Simulation summary

Within r²SCAN with the coupling to phonons, SrNiSb (space group P-6m2) is found to have a Sommerfeld coefficient γ in r2SCAN of 6.44 mJ/(mol K²).
TlOsOBr4 (space group C2/m) was studied in vdW-DF3-opt2, where its net moment equals 0.00 μB/atom.
Within HSE06+D3, NaCdAs (space group Pnma) is found to have a calculated band gap of 0.42 eV.
TaZr2NbN4 (space group P-6m2) was studied in r2SCAN, where its bulk modulus equals 297 GPa.
Ba4Se3O (space group Pm-3m) was studied in HSE06@PBE, where its calculated band gap equals 2.70 eV.
Within r²SCAN+rVV10, Cs4MnS4 (space group Immm) is found to have a density of 3.61 g/cm³, an energy above competing phases of 126 meV/atom and a cohesive energy of 3.25 eV/atom.
LiZnN (space group F-43m) was studied in PBEsol, where its lowest optical phonon at the zone centre (negative if imaginary) equals 340.6 cm⁻¹, its mean lattice thermal conductivity at 300 K equals 15.20 W/(m K) and its mean lattice thermal conductivity at 300 K with a single isotope of each element equals 18.03 W/(m K).
Within r2SCAN, VCuB (space group Pnma) (without spin polarization) is found to have an energy of formation of -0.25 eV/atom.
Within PET-MAD-S 1.6+D3(BJ) (machine-learned potential), a sheet of WMoSe4 (space group Pmma) (2 layers) is found to have a cleavage energy of 0.46 J/m2.
Within r²SCAN+rVV10, MnTlP (space group P4/nmm) is found to have a volume of 22.0 Å³/atom.
γ-CuTi-type ZrAg (uniaxial strain ε = +2.4% along [110]) was studied in PBEsol, where its density of states within about 0.2 eV of the Fermi level equals 0.569 states/eV per atom, its mean Fermi velocity equals 4.651 10⁵ m/s, its Drude plasma energy (mean over directions) equals 4.497 eV, its resistivity times mean free path, ρλ (mean over directions) equals 12.89 10⁻¹⁶ Ω m², its energy relative to the unstrained cell equals 5.096 meV/atom and its uniaxial stress, positive in tension equals 3.384 GPa.
Al3InN4 (space group I4/mmm) was studied in LDA, where its calculated smallest direct gap equals 3.025 eV.
Within HSE06 with spin-orbit coupling, CdAl2SiAs4 (space group I-42m) is found to have a calculated band gap of 2.01 eV.
lithium fluoroborate (space group P63) was studied in r²SCAN+rVV10, where its density equals 1.75 g/cm³, its energy above competing phases equals 38 meV/atom and its cohesive energy equals 5.08 eV/atom. Experimentally, LiBF4 (orthorhombic) has a density of 1.967 g/cm³.
RbAuF2 (space group Pa-3) was studied in r2SCAN, where its bulk modulus equals 16 GPa.
CrFe3Si4 (space group R3) was studied in PET-OMat-S (machine-learned potential), where its lowest optical phonon at the zone centre (negative if imaginary) equals 182.7 cm⁻¹.